YTiGe (P4/nmm, no. 129) was studied in r²SCAN, where its cell volume V (6 atoms) equals 126.5 Å³.